ordered Bi2Te0.5Se2.5 in #8 by DFT (LDA) (remark: doubtful: the gap is so narrow that the bands may be inverted) → directionally averaged hole effective mass (harmonic mean) 0.292 m_e
In5Ga2P7 in #119 by AK13 → directionally averaged hole effective mass (harmonic mean) 0.284 m_e
AlSb in F-43m by SCAN → directionally averaged hole effective mass (harmonic mean) 0.188 m_e; vs expt.: hole mass 0.4 m_e (mean value)
Na3AlF6 in #139, P = 10 GPa by DFT-r2SCAN (remark: doubtful) → directionally averaged hole effective mass (harmonic mean) 4.518 m_e